First-principles data

Crystal; Space group; Functional; Result
Na2Ni(C5O5)2·6H2O; P-1, no. 2; r²SCAN+U+rVV10; "elastic stiffness constant C45 2.9 GPa; elastic stiffness constant C46 1.3 GPa; elastic stiffness constant C56 -1.0 GPa"
C8H12ClN3O; P-1, no. 2; r²SCAN+rVV10; "elastic stiffness constant C44 7.2 GPa; elastic stiffness constant C55 13.4 GPa; elastic stiffness constant C66 5.4 GPa; elastic stiffness constant C14 2.8 GPa; elastic stiffness constant C15 -6.0 GPa; elastic stiffness constant C16 -2.8 GPa"
Ba2CaCuCr2F14; C2/c; r²SCAN+U; "elastic stiffness constant C44 30.2 GPa; elastic stiffness constant C55 24.9 GPa; elastic stiffness constant C66 31.9 GPa; elastic stiffness constant C15 -3.8 GPa; elastic stiffness constant C25 -3.9 GPa; elastic stiffness constant C35 0.5 GPa"
ordered W0.75Mo0.25Se0.5S1.5; P-6m2, no. 187; r²SCAN+rVV10 and r²SCAN; "elastic stiffness constant C11 238 GPa; elastic stiffness constant C12 55.0 GPa; elastic stiffness constant C13 10.3 GPa; elastic stiffness constant C33 48.9 GPa; elastic stiffness constant C44 15.9 GPa"
ordered W0.5Mo0.5SeS; P3m1, no. 156; r²SCAN+rVV10; "elastic stiffness constant C11 219 GPa; elastic stiffness constant C12 51.1 GPa; elastic stiffness constant C13 10.7 GPa; elastic stiffness constant C33 49.2 GPa; elastic stiffness constant C44 16.0 GPa; elastic stiffness constant C14 0.0 GPa"
VCrCoIr; Pmmm; DFT (r2SCAN); "elastic stiffness constant C44 127 GPa; elastic stiffness constant C55 152 GPa; elastic stiffness constant C66 145 GPa"
ramanite-(Cs) (CsB5O6(OH)4·2H2O); -; r²SCAN+rVV10; "elastic stiffness constant C11 29.0 GPa; elastic stiffness constant C12 27.6 GPa; elastic stiffness constant C13 7.8 GPa; elastic stiffness constant C22 58.9 GPa; elastic stiffness constant C23 6.5 GPa; elastic stiffness constant C33 86.4 GPa"
Rh4InSb3; Pm, no. 6; DFT (r2SCAN); "elastic stiffness constant C44 60.4 GPa; elastic stiffness constant C55 90.7 GPa; elastic stiffness constant C66 94.7 GPa; elastic stiffness constant C15 -2.9 GPa; elastic stiffness constant C25 0.8 GPa; elastic stiffness constant C35 3.1 GPa"
CdCl2; R-3m; r²SCAN+rVV10; "elastic stiffness constant C11 60.0 GPa; elastic stiffness constant C12 23.2 GPa; elastic stiffness constant C13 12.3 GPa; elastic stiffness constant C33 24.4 GPa; elastic stiffness constant C44 7.3 GPa; elastic stiffness constant C14 -1.8 GPa"
Hf2TiIn3; Cmmm, no. 65; DFT (r2SCAN); "elastic stiffness constant C44 81.8 GPa; elastic stiffness constant C55 82.3 GPa; elastic stiffness constant C66 69.3 GPa"
LiSrBO3; P21/c, no. 14; DFT (r2SCAN); "elastic stiffness constant C44 52.2 GPa; elastic stiffness constant C55 32.3 GPa; elastic stiffness constant C66 38.4 GPa; elastic stiffness constant C15 14.9 GPa; elastic stiffness constant C25 -5.5 GPa; elastic stiffness constant C35 31.6 GPa"
GeSi2As4; I-42m; DFT (r2SCAN); "elastic stiffness constant C11 96.4 GPa; elastic stiffness constant C12 46.4 GPa; elastic stiffness constant C13 34.7 GPa; elastic stiffness constant C33 96.7 GPa; elastic stiffness constant C44 44.6 GPa; elastic stiffness constant C66 56.2 GPa"